Fe2O24P6SnTi3 in No. 1 | HSE06 | maximum magnitude of the atomic-sphere moment μ(Fe) 3.53 μ_B | maximum magnitude of the atomic-sphere moment μ(Ti) 0.68 μ_B